First-principles data

With r2SCAN, we obtain for Hf3N8TiZr3 in R-3m, rhombohedral a ratio of absorption cross-section to particle volume for a small sphere suspended in water at wavelengths of 400 to 700 nm of 32 μm²/μm³ and a ratio of absorption cross-section to particle volume for a small sphere suspended in water at wavelengths of 700 to 1350 nm of 7.7 μm²/μm³. Calculations on AgBa2Sb2 in C2/m, monoclinic with r2SCAN+rVV10 yield a ratio of absorption cross-section to particle volume for a small sphere suspended in water at wavelengths of 400 to 700 nm of 13 μm²/μm³ and a ratio of absorption cross-section to particle volume for a small sphere suspended in water at wavelengths of 700 to 1350 nm of 2.1 μm²/μm³. With r2SCAN, we obtain for Mg5Ni3 in C2/c, monoclinic a ratio of absorption cross-section to particle volume for a small sphere suspended in water at wavelengths of 400 to 700 nm of 15 μm²/μm³ and a ratio of absorption cross-section to particle volume for a small sphere suspended in water at wavelengths of 700 to 1350 nm of 4.6 μm²/μm³. Calculations on Cr2GaC in R-3m with r2SCAN yield a ratio of absorption cross-section to particle volume for a small sphere suspended in water at wavelengths of 400 to 700 nm of 13 μm²/μm³ and a ratio of absorption cross-section to particle volume for a small sphere suspended in water at wavelengths of 700 to 1350 nm of 3.7 μm²/μm³. With r2SCAN, we obtain for Ag4In3SnSr2 in P-4m2, tetragonal a ratio of absorption cross-section to particle volume for a small sphere suspended in water at wavelengths of 400 to 700 nm of 30 μm²/μm³ and a ratio of absorption cross-section to particle volume for a small sphere suspended in water at wavelengths of 700 to 1350 nm of 4.1 μm²/μm³. With r2SCAN, we obtain for NbTa2 in P-3m1, trigonal a ratio of absorption cross-section to particle volume for a small sphere suspended in water at wavelengths of 400 to 700 nm of 17 μm²/μm³ and a ratio of absorption cross-section to particle volume for a small sphere suspended in water at wavelengths of 700 to 1350 nm of 3.7 μm²/μm³. Calculations on GeIn2Te4Y in P2/m, monoclinic with r2SCAN+rVV10 yield a ratio of absorption cross-section to particle volume for a small sphere suspended in water at wavelengths of 400 to 700 nm of 9.7 μm²/μm³ and a ratio of absorption cross-section to particle volume for a small sphere suspended in water at wavelengths of 700 to 1350 nm of 2.9 μm²/μm³. Calculations on CoNi2V in P4/mmm, tetragonal with r2SCAN yield a ratio of absorption cross-section to particle volume for a small sphere suspended in water at wavelengths of 400 to 700 nm of 7.4 μm²/μm³ and a ratio of absorption cross-section to particle volume for a small sphere suspended in water at wavelengths of 700 to 1350 nm of 2.4 μm²/μm³. Calculations on ZrTi3 in Pmmn with r2SCAN yield a ratio of absorption cross-section to particle volume for a small sphere suspended in water at wavelengths of 400 to 700 nm of 12 μm²/μm³ and a ratio of absorption cross-section to particle volume for a small sphere suspended in water at wavelengths of 700 to 1350 nm of 3.7 μm²/μm³. Calculations on Al4Br4La5 in I4/mcm, tetragonal with r2SCAN+rVV10 yield a ratio of absorption cross-section to particle volume for a small sphere suspended in water at wavelengths of 400 to 700 nm of 23 μm²/μm³ and a ratio of absorption cross-section to particle volume for a small sphere suspended in water at wavelengths of 700 to 1350 nm of 7.3 μm²/μm³. With r2SCAN, we obtain for Er3Ga9Pt2 in Immm, orthorhombic a ratio of absorption cross-section to particle volume for a small sphere suspended in water at wavelengths of 400 to 700 nm of 12 μm²/μm³ and a ratio of absorption cross-section to particle volume for a small sphere suspended in water at wavelengths of 700 to 1350 nm of 4.3 μm²/μm³. Calculations on GaPt2Sc2 in C2/c, monoclinic with r2SCAN yield a ratio of absorption cross-section to particle volume for a small sphere suspended in water at wavelengths of 400 to 700 nm of 18 μm²/μm³ and a ratio of absorption cross-section to particle volume for a small sphere suspended in water at wavelengths of 700 to 1350 nm of 5.3 μm²/μm³. With r2SCAN, we obtain for Sr3Al4Si2 in C2/m a ratio of absorption cross-section to particle volume for a small sphere suspended in water at wavelengths of 400 to 700 nm of 12 μm²/μm³ and a ratio of absorption cross-section to particle volume for a small sphere suspended in water at wavelengths of 700 to 1350 nm of 6.3 μm²/μm³. With r2SCAN, we obtain for RbPtPb2 in Cmcm a ratio of absorption cross-section to particle volume for a small sphere suspended in water at wavelengths of 400 to 700 nm of 17 μm²/μm³ and a ratio of absorption cross-section to particle volume for a small sphere suspended in water at wavelengths of 700 to 1350 nm of 7.6 μm²/μm³. With r2SCAN, we obtain for AgLa2Y2 in I4/mmm, tetragonal a ratio of absorption cross-section to particle volume for a small sphere suspended in water at wavelengths of 400 to 700 nm of 18 μm²/μm³ and a ratio of absorption cross-section to particle volume for a small sphere suspended in water at wavelengths of 700 to 1350 nm of 4.9 μm²/μm³. Calculations on Cu8Zn3 in C2/m, monoclinic with r2SCAN yield a ratio of absorption cross-section to particle volume for a small sphere suspended in water at wavelengths of 400 to 700 nm of 30 μm²/μm³ and a ratio of absorption cross-section to particle volume for a small sphere suspended in water at wavelengths of 700 to 1350 nm of 0.51 μm²/μm³.